Simulation summary

AcTiO3 (actinium titanium oxide) (I4/mcm) by DFT-r2SCAN => cell volume (Z = 4) 256.8 Å³
SnGe2SiO8 (Pm) by DFT-r2SCAN => unit cell volume 114.9 Å³, number of formula units Z 1, volume per atom 9.573 Å³
Fe6Ga2B (P4/mmm) by DFT-r2SCAN => conventional cell volume 105.6 Å³, number of formula units Z 1
ordered Ta0.25Nb0.75S2 (Cmmm) by DFT-PBEsol => volume of the conventional unit cell (24 atoms) 474.4 Å³
intermetallic Sr2RhAu3In4 (P-4m2) by DFT-r2SCAN => cell volume 242.2 Å³, number of atoms in the cell 10
Au (I4/mmm) by DFT-r2SCAN => volume of the conventional unit cell 35.98 Å³, number of atoms in the cell 2
CdZn2In2O6 (R3m) by DFT-PBEsol => cell volume V (hexagonal axes) 445.4 Å³, number of formula units Z 3
KAuSe (P4/nmm) by DFT-r2SCAN => volume of the conventional unit cell (Z = 2) 155.3 Å³
β-InSe by PET-OMat-S+D3(BJ) (machine-learned potential) => unit cell volume 236.3 Å³, number of formula units Z 4, volume per atom 29.53 Å³
intermetallic Ni4Pd3Cu (P4mm) by DFT-r2SCAN => volume of the unit cell (8 atoms) 99.44 Å³
SrTiTeO5 (P4/mmm) by DFT-r2SCAN => unit cell volume 233.3 Å³, number of atoms in the cell 16, volume per atom 14.58 Å³
ZrTi3O8 (zirconium titanium oxide) (Pm) by DFT-PBE => cell volume V 215.1 Å³, number of formula units Z 1
IrAsS (Pmn21) by DFT-r2SCAN => cell volume V (6 atoms) 101.8 Å³
Cs3BiCl6 (cesium bismuth chloride) (Fm-3m) by DFT-PBE => cell volume (40 atoms) 1723 Å³
PbSrHf2O6 (Fm-3m) by SevenNet-l3i5+D3(BJ) (machine-learned potential) => cell volume V (40 atoms) 562.6 Å³, volume per atom 14.06 Å³
Mn2RuZnC (manganese ruthenium zinc carbide) (P4/mmm) by vdW-DF2 (remark: not the ground state; doubtful) => volume of the unit cell (5 atoms) 65.90 Å³